First-principles data

formula, space group, system, theory, remark, result
CePtAl2, Cmcm, -, r2SCAN, -, single-crystal elastic constant C11 182 GPa; single-crystal elastic constant C12 47.1 GPa; single-crystal elastic constant C13 86.7 GPa; single-crystal elastic constant C22 116 GPa; single-crystal elastic constant C23 38.8 GPa; single-crystal elastic constant C33 140 GPa
EuAcPd4, F-43m, -, r2SCAN, -, V/N 20 Å³ per atom
La4NiCu3, Pm, -, r2SCAN, -, partial DOS of La 5d states at E_F per eV and La atom 1.28; partial DOS of La 4f states at E_F per eV and La atom 0.11; partial DOS of Ni 3d states at E_F per eV and Ni atom 0.40; partial DOS of Cu 3d states at E_F per eV and Cu atom 0.090
CrNiP, Pnma, dilute Si solute, r2SCAN, it replaces P, enthalpy of dissolution per solute atom at saturation 0.03 eV; volume difference relative to the pure host 0.0 Å³ per solute atom; impurity moment μ_imp -0.1 μ_B
Ba7IrAu3, Cm, -, r2SCAN, -, Fermi-level DOS including spin-orbit effects 0.56 per eV per atom
Pb4Cd2S3Se3, C2/m, uniaxially strained by +1.5% along [010], HSE06, without LO-TO splitting, top zone-centre optical mode 206 cm⁻¹
Ca3Ga5, Cmcm, -, r2SCAN, -, partial DOS of Ca 3d states at E_F per eV and Ca atom 0.21; partial DOS of Ga 4s states at E_F per eV and Ga atom 0.024; partial DOS of Ga 4p states at E_F per eV and Ga atom 0.21
P42/mnm MgTa2O6(100) on Pm-3m BaZrO3(100), -, -, r2SCAN+rVV10 with HSE06 band edges, -, E_v(MgTa2O6) - E_v(BaZrO3) -0.575 eV; E_c(MgTa2O6) - E_c(BaZrO3) -0.810 eV
2H-NbSe2, -, -, r2SCAN+rVV10, -, distance between the nearest niobium and selenium atoms 2.61 Å
CaMgF4, Cmc21, -, HSE06, -, theoretical band gap 9.1 eV
Sn2SeS3, R-3m, "+2.4% biaxial strain in the (0001) plane, other dimensions held", r2SCAN, -, theoretical band gap 1.1 eV
NbTi2Mo2S10, Cm, -, GFN1-xTB (tight binding), -, DOS within ~0.4 eV of E_F 0.713 states/eV per atom
KClF2, R-3m, -, PBEsol, -, wavenumber of the lowest-lying optical phonon at the Brillouin zone centre (negative if imaginary) 89.64 cm⁻¹; ⟨ε_∞⟩ 2.081; directionally averaged long-wavelength refractive index 1.442; n_e − n_o 0.262
MgZnSi, P63/mmc, -, r2SCAN, -, heat of formation 0.0 eV atom⁻¹
Mn13Ge2, P-1, (1-10)-oriented surface, r2SCAN, -, surface energy 1.4 J/m^2
KAg3Sn4Si6As12, R3m, temperature: 300, Boltzmann equation in r2SCAN+rVV10, -, "r2SCAN BTE lattice thermal conductivity at 300 K, averaged over x, y and z 0.97 W m⁻¹ K⁻¹; lattice contribution to the thermal conductivity along the least conducting axis at 300 K, calculated by solving the BTE with the r²SCAN functional 0.93 W m⁻¹ K⁻¹; κ_L,max/κ_L,min at 300 K (r2SCAN, BTE) 1.06; mean fractional phonon linewidth at T = 300 K from r²SCAN Boltzmann transport calculations 1.44 %; r2SCAN BTE coherent share of κ_lat at 300 K 17.56 %"
CaNi2F6, P-31m, -, r2SCAN+U, -, theoretical lowest direct bandgap 5.29 eV
Ca8PdSn2, C2/m, -, r2SCAN, -, partial DOS of Ca 3d states at E_F per eV and Ca atom 0.28; partial DOS of Pd 4d states at E_F per eV and Pd atom 0.086; partial DOS of Sn 5s states at E_F per eV and Sn atom 0.005; partial DOS of Sn 5p states at E_F per eV and Sn atom 0.088
SbP3Se9, Cc, -, HSE06, -, "theoretical lowest direct bandgap 1.90 eV; theoretical electronic band gap E_g with SOC included 1.75 eV; theoretical direct gap E_g,dir with spin-orbit coupling included 1.84 eV"
Ti4Mn3Ru, Pmmm, -, PBEsol+DMFT, -, theoretical band gap 0.0 eV
YPdBi, P63mc, -, r2SCAN, -, Bi 6p electron count per atom (filled states) 3.7; centroid of the occupied Bi 6p PDOS (E_F = 0) -3.62 eV
orthorhombic ZnCu2SiS4, -, -, HSE06, -, wavenumber of the lowest-lying optical phonon at the Brillouin zone centre (negative if imaginary) 64.74 cm⁻¹
rhombohedral PtTe (0001)/hexagonal Os (0001) junction, -, -, r2SCAN+rVV10, -, interfacial work of separation 2.09 J/m^2; shortest interfacial contact distance 2.60 Å; contact potential V_c -0.620 eV
Mg2Pd3Hg, Cmmm, -, r2SCAN, -, mean Mg Bader volume 5.6 Å^3; mean Pd Bader volume 22.0 Å^3; mean Hg Bader volume 20.2 Å^3